zincblende SiGe
functional: PET-OMat-S (machine-learned potential)
isotropic average of the lattice thermal conductivity tensor at room temperature: 114.8 W/(m·K)
κ_l,avg (300 K, no isotope scattering): 160.6 W/(m·K)

AlGaP2 (space group P3m1, trigonal), P = 4 GPa
functional: PET-OMAD-S+D3(BJ) (machine-learned potential)
isotropic average of the lattice thermal conductivity tensor at room temperature: 43.70 W/(m·K)
lattice thermal conductivity perpendicular to the c axis at room temperature: 47.13 W/(m·K)
phonon thermal conductivity along the c-axis at room temperature: 36.85 W/(m·K)
κ_l,avg (300 K, no isotope scattering): 44.86 W/(m·K)

Be4Te3Se (space group P-43m, cubic)
functional: PBEsol
isotropic average of the lattice thermal conductivity tensor at room temperature: 47.11 W/(m·K)
κ_l,avg (300 K, no isotope scattering): 70.78 W/(m·K)

ZrLi2N2 (space group P-3m1, trigonal), +2% [11-20] uniaxial strain
functional: PBEsol
remark: doubtful
isotropic average of the lattice thermal conductivity tensor at room temperature: 11.63 W/(m·K)
κ_l,avg (300 K, no isotope scattering): 11.90 W/(m·K)